First-principles data

Crystal	Space group	Method	Result
PtBa8Si2O14	C2/m	r²SCAN	spontaneous polarization P_s 0.0 μC/cm2
Bi2MnCrO6 (bismuth manganese chromium oxide)	P1	r²SCAN+U	spontaneous polarization P_s 87.1 μC/cm2; ferroelectric switching barrier (upper bound) 59.3 meV atom⁻¹